DFT results

According to rVV10, monoclinic HfTaSe₂Te₂ (space group P2/m) has a unit cell volume of 161.6 Å³, a number of formula units Z of 1 and a volume per atom of 26.93 Å³. At the r2SCAN+U level, monoclinic Li₄Co₅O₁₀ (space group C2/m) shows a cell volume of 321.5 Å³ and a number of atoms in the cell of 38. At the r2SCAN level, rhombohedral Pt₂Ge₃ (space group R3̄c) shows a volume of the unit cell (hexagonal axes) of 565.2 Å³, a number of formula units Z of 6 and a volume per atom of 18.84 Å³. According to RPBE, SC16 GaAs (space group Pa-3) has a volume of the unit cell (16 atoms) of 372.6 Å³.